Crystal  Symmetry  Theory  Result
Ni₂MgP  Pnma, orthorhombic  r²SCAN  percentage lattice strain Δa/a at 1% volume dilatation 0.33; percent change in lattice parameter b per 1% change in volume 0.22; percentage change in lattice constant c for a volume change of 1% 0.45
Au₂Mn  I4/mmm, tetragonal  r²SCAN  percentage lattice strain Δa/a at 1% volume dilatation 0.40; percentage change in lattice constant c for a volume change of 1% 0.19
Bi2MgO6  P42/mnm  r²SCAN  percentage lattice strain Δa/a at 1% volume dilatation 0.41; percentage change in lattice constant c for a volume change of 1% 0.19
Ba₃BN₃  P4/mmm, tetragonal  r²SCAN  percentage lattice strain Δa/a at 1% volume dilatation 0.39; percentage change in lattice constant c for a volume change of 1% 0.22
Zn₃HgSe₄  Pmn2₁, orthorhombic  r2SCAN+rVV10  percentage lattice strain Δa/a at 1% volume dilatation 0.36; percent change in lattice parameter b per 1% change in volume 0.35; percentage change in lattice constant c for a volume change of 1% 0.29
Al₁₂SrO₁₉  P6₃/mmc, hexagonal  r²SCAN  percentage lattice strain Δa/a at 1% volume dilatation 0.29; percentage change in lattice constant c for a volume change of 1% 0.43
AlV₃C₂  P6₃/mmc, hexagonal  r²SCAN  percentage lattice strain Δa/a at 1% volume dilatation 0.33; percentage change in lattice constant c for a volume change of 1% 0.34
Mo₅As₄  I4/m, tetragonal  r²SCAN  percentage lattice strain Δa/a at 1% volume dilatation 0.31; percentage change in lattice constant c for a volume change of 1% 0.38
CrB-type NbB  Cmcm, orthorhombic  r²SCAN  percentage lattice strain Δa/a at 1% volume dilatation 0.34; percent change in lattice parameter b per 1% change in volume 0.35; percentage change in lattice constant c for a volume change of 1% 0.31
AlAu₂  Pnma, orthorhombic  r²SCAN  percentage lattice strain Δa/a at 1% volume dilatation 0.32; percent change in lattice parameter b per 1% change in volume 0.45; percentage change in lattice constant c for a volume change of 1% 0.23
TlF3  Pnma  r²SCAN  percentage lattice strain Δa/a at 1% volume dilatation -0.13; percent change in lattice parameter b per 1% change in volume 0.38; percentage change in lattice constant c for a volume change of 1% 0.75
Sn₂La  Cmmm, orthorhombic  r²SCAN  percentage lattice strain Δa/a at 1% volume dilatation 0.09; percent change in lattice parameter b per 1% change in volume 0.86; percentage change in lattice constant c for a volume change of 1% 0.05